Computed values

r2SCAN+U+rVV10 run on CuNi9O10 (P-1) finished: mean atomic volume = 9 A^3/atom
PBEsol run on Sc2CuGa3 (P3m1) finished: mean atomic volume = 17 A^3/atom